DFT results

crystal & symmetry & case & functional & computed bandgap energy [eV] \\
\hline
Ba2HgMoO6 & #225 & - & HSE06 & 3.37 \\
TiHfCP & #123 & - & PBE & 0.00 \\
PtPd3Ge2Si2 & #6 & applied [010]–[001] shear of +4.5% & optB88-vdW & 0.00 \\
Ag2S3 & #63 & - & HSE06 & 1.00 \\